HSE06 run on NaSm3SiTe3S4 (P63) finished: conventional cell volume (24 atoms) = 607.0 Å³, volume per atom = 25.29 Å³
r2SCAN run on PrNi2Sn2 (I4/mmm) finished: volume of the unit cell (Z = 2) = 204.3 Å³, volume per atom = 20.43 Å³
PBEsol run on Ir2CuPtAl4 (C222) finished: volume of the unit cell = 218.8 Å³, number of atoms in the cell = 16
rVV10 run on W3MoS3Se5 (P3m1) finished: unit cell volume = 243.4 Å³, number of atoms in the cell = 12
PET-OMAD-S (machine-learned potential) run on In3Bi3SeS7 (Cm) finished: conventional cell volume = 748.9 Å³, number of formula units Z = 2
r²SCAN+rVV10 run on WSbI (P63mc) finished: cell volume V (Z = 2) = 152.3 Å³
PET-OMAD-S (machine-learned potential) run on Al3B3Sb4As2 (P3m1) finished: unit cell volume = 256.3 Å³, number of atoms in the cell = 12
PBEsol+D3 run on RbTlS (P3m1) finished: unit cell volume (Z = 1) = 98.50 Å³
r2SCAN run on double perovskite Ba2CaIrO6 finished: unit-cell volume = 586.4 Å³, number of formula units Z = 4
HISS run on hcp Sc (P63/mmc) finished: conventional cell volume = 51.43 Å³, number of atoms in the cell = 2
PET-OMAD-S (machine-learned potential) run on BiInTe2 (R-3m) finished: conventional cell volume (hexagonal axes, 12 atoms) = 381.6 Å³
PBEsol run on Al2AsSb (P3m1) finished: unit cell volume = 104.1 Å³, number of formula units Z = 1
r²SCAN+U run on Li2CrO3 (Cmc21) finished: cell volume V (24 atoms) = 253.7 Å³, volume per atom = 10.57 Å³
SCAN run on B2 TiRu finished: cell volume (2 atoms) = 28.58 Å³
r²SCANh run on Lu7ScTa8O32 (C2) finished: unit cell volume (96 atoms) = 1159 Å³
r²SCAN-L run on CaIn2As2 (R-3m) finished: unit cell volume (hexagonal axes, Z = 3) = 403.6 Å³
r2SCAN run on WTa2Pt (P4/mmm) finished: cell volume (4 atoms) = 66.73 Å³, volume per atom = 16.68 Å³
PBEsol run on ScGaBr6 (Fm-3m) finished: unit cell volume = 1087 Å³, number of formula units Z = 4
PBEsol run on Ti2NiSi2 (P4/mbm) finished: unit-cell volume = 135.6 Å³, number of formula units Z = 2, volume per atom = 13.56 Å³
r2SCAN run on MgSn2Sb2 (Cmc21) finished: unit-cell volume = 586.3 Å³, number of formula units Z = 4
PET-OMAD-S (machine-learned potential) run on ordered InP0.5As0.5 (P-4m2) finished: cell volume V (4 atoms) = 107.1 Å³, volume per atom = 26.78 Å³
r2SCAN run on Ca15Sc2P3 (R-3m) finished: unit-cell volume (hexagonal axes, Z = 3) = 2198 Å³
PBEsol run on LaPd4Si (Cmmm) finished: cell volume = 208.2 Å³, number of atoms in the cell = 12
r2SCAN run on AgGaSe2O8 (C2/m) finished: unit cell volume = 319.4 Å³, number of formula units Z = 2, volume per atom = 13.31 Å³
r2SCAN run on Y2SiI (P63/mmc) finished: cell volume V = 226.9 Å³, number of formula units Z = 2, volume per atom = 28.36 Å³
PBEsol run on Mn2CuNiSe4 (P-42m) finished: unit-cell volume = 162.4 Å³, number of atoms in the cell = 8
r2SCAN run on L12 Mn3Ge finished: cell volume V = 54.15 Å³, number of atoms in the cell = 4
PBE run on face-centered cubic cobalt finished: cell volume = 43.46 Å³, number of atoms in the cell = 4
r2SCAN run on Fe2MnAl (Amm2) finished: unit cell volume (16 atoms) = 201.8 Å³
r2SCAN run on ordered Hf0.5Zr0.5O2 (P-4m2) finished: unit-cell volume (6 atoms) = 66.71 Å³
PBE0 run on LaCoGe3 (I4mm) finished: cell volume V = 182.8 Å³, number of atoms in the cell = 10
MACE-MPA-0 (machine-learned potential) run on Ba2ZrRuO6 (C2/m) finished: volume of the unit cell = 293.5 Å³, number of atoms in the cell = 20